Calculated properties

Q: What does r2SCAN meta-GGA give for Ca2PtAuP2 (space group P-6m2) (+4.5% biaxial strain in (001), no Poisson relaxation)?
A: The wavenumber of the lowest-lying optical phonon at the Brillouin zone centre (negative if imaginary) is 39.28 cm⁻¹.

Task: estimate the r2SCAN+rVV10 with HSE06 band edges result for F on S's site in Al4(P2S6)3 (space group C2) (site 4c at 0.08 0.02 0.76) (remark: further charges may be stable).
Answer: charge-state transition level (+/-) referenced to the VBM 1.29 eV and charge-state transition level (+/-) under the CBM 1.92 eV

Q: What does r2SCAN+U give for Ni4VO4(PO4)F2 (space group P2_1)?
A: The K_0 is 86 GPa.

Q: What does r2SCAN+U give for Rb4Cu3HgF12 (space group Im-3m)?
A: The average Bader charge of Rb is 0.91 e, the average Bader charge of Cu is 1.45 e, the average Bader charge of Hg is 1.35 e and the average Bader charge of F is -0.78 e.